Simulation summary

Compound & Space group & Functional & Result \\
\hline
Ba2Zn4Mn2As2Te5 & I-4m2 & r2SCAN+rVV10 & bulk modulus B 49 GPa \\
CaNiMnO(PO4)2 & Pnma & HSE06 hybrid DFT & calculated smallest direct gap 2.14 eV \\